Simulation summary

r²SCAN predicts that alpha-gadolinium pyrosilicate(001) has a surface semilocal electron affinity of 2.61 eV and a surface semilocal ionisation energy of 6.99 eV. r²SCAN predicts that the (001) surface of SrCa(O2)2 (C2/m) (remark: from the mean of two faces 0.5 eV apart) has a surface semilocal electron affinity of 1.41 eV and a surface semilocal ionisation energy of 4.95 eV.